First-principles data

Ba4Ni4SiGe7 [Cm] by HSE06 => unit cell volume 685.0 Å³, number of formula units Z 2, volume per atom 21.41 Å³